Computed values

P3<sub>1</sub>21 GeO<sub>2</sub> (10-10)/WSe<sub>2</sub> monolayer was studied in r2SCAN+rVV10 (remark: this method missed its lab check), where its out-of-plane high-frequency dielectric constant of the film equals 2.99.

Within r2SCAN+rVV10, tetragonal SrLa<sub>5</sub>Se<sub>8</sub> [I-4] is found to have a Drude plasma energy ħΩ_p of 1.41 eV, an RMS Fermi velocity of 1.76 ×10⁵ m/s, a product of resistivity and mean free path of 45.6 ×10⁻¹⁶ Ω m², a smallest intraband plasma frequency of 1.35 eV, a plasma frequency along the direction where it is highest of 1.51 eV and a resistivity–mean free path product along the best axis of 41.9 ×10⁻¹⁶ Ω m².

tetragonal Cs<sub>2</sub>AuCdI [P4/nmm] (2 GPa) was studied in hybrid DFT (HSE06), where its theoretical energy band gap equals 0.00 eV.

A missing Se atom in tetragonal Ga<sub>2</sub>SiSe [I-42d] was studied in DD-RSH-CAM (remark: further charges may be stable), where its (+2/0) transition level above the valence band equals 0.57 eV, its (+2/0) transition level below the conduction band equals 1.25 eV, its (0/-2) transition level above the valence band equals 1.17 eV and its (0/-2) transition level below the conduction band equals 0.66 eV.